Computed values

Calculations on LaSbOTe2 (P4/nmm) with r2SCAN+rVV10 yield a density of 6.33 g/cm³.

Calculations on orthorhombic intermetallic Pd5PtZn6 (Immm) with DFT-r2SCAN (remark: elastically unstable) yield a density of 11.1 g/cm³.

Calculations on cubic intermetallic Ti3MoMn4 (Im-3m) with DFT-r2SCAN yield a density of 7.28 g/cm³, a cohesive energy of 4.15 eV/atom and a states at Fermi level of 0.58 per eV per atom.

With r2SCAN+rVV10, we obtain for melt-quenched amorphous Ge–Sb–Te (12 at.% Ge, 48 at.% Sb and 40 at.% Te) (remark: a learned potential made the glass) a density of 5.89 g/cm³.

Calculations on melt-quenched amorphous LaHfZrOx (La:Hf:Zr = 55:27:18) with r2SCAN+rVV10 (remark: a learned potential made the glass) yield a density of 6.840 g/cm³, a Young's modulus of 100.493 GPa, a mean coordination of the cations of 6.514, a mean bond length of 2.326 Å and a formation energy of -3.738 eV/atom.

Calculations on melt-quenched amorphous Ge–Si–Sb–Te (20 at.% Ge, 20 at.% Si, 29 at.% Sb and 31 at.% Te) with r2SCAN+rVV10 (remark: a learned potential made the glass) yield a density of 5.15 g/cm³.

With r2SCAN+rVV10, we obtain for rhombohedral KGeSb (R-3m) a density of 4.10 g/cm³, an energy above competing phases of 38 meV/atom and a cohesive energy of 2.93 eV/atom.

Calculations on orthorhombic strontium indium germanide (Sr3In2Ge) (Pnma) with DFT-r2SCAN yield a density of 4.27 g/cm³, an energy above competing phases of 212 meV/atom and a cohesive energy of 2.77 eV/atom.